Simulation summary

formula; space group; theory; interband ε2 averaged over 800–2500 nm
In₄RuBa; Pmma, #51; r2SCAN meta-GGA; 24
Sn₄Mg₇Ca₃; C2/m, #12; r2SCAN meta-GGA; 25
PdPt2AgB; P4/mmm; r2SCAN meta-GGA; 43
CuBaS₂; P4/nmm, #129; r2SCAN meta-GGA; 2.6
Ba3NiSn4; Pmmn; r2SCAN meta-GGA; 20
PtIr₃; P4/mmm, #123; r2SCAN meta-GGA; 89
Pd₂Ni₃Ta; Cmmm, #65; r2SCAN meta-GGA; 46
GaY₃C₃; Pmma, #51; r2SCAN meta-GGA; 17
ZnAuAg; Cm, #8; r2SCAN meta-GGA; 22
PdSrLiAs₂; I4̄m2, #119; r2SCAN meta-GGA; 9.3
Ba2InSbAs; P21/m; r2SCAN+rVV10; 5.4
Y₆Ge₂SiSe₃; C2/m, #12; r2SCAN+rVV10; 13
Pt₄Ru; R3̄m, #166; r2SCAN meta-GGA; 92
Ga₂RuCa; Pnma, #62; r2SCAN meta-GGA; 28
CuHfLaAs₃; P2₁/m, #11; r2SCAN meta-GGA; 17
Bi₂Au₉Ca; R3̄m, #166; r2SCAN meta-GGA; 42
PtYLiGe₂; I4̄m2, #119; r2SCAN meta-GGA; 27
Sr2MgIr2Ga; Ibam; r2SCAN meta-GGA; 31
Ga₂Zn₃Ba₃; Cmcm, #63; r2SCAN meta-GGA; 26
SnGaZn₂Rh₄; P4/mmm, #123; r2SCAN meta-GGA; 19
Pd₄YSr₂Sb₃; P4̄m2, #115; r2SCAN meta-GGA; 21
AlAu₆Zr₂; C2/m, #12; r2SCAN meta-GGA; 31
In₄SrBa; Imm2, #44; r2SCAN meta-GGA; 27
Mg2RhIn; I-4m2; r2SCAN meta-GGA; 14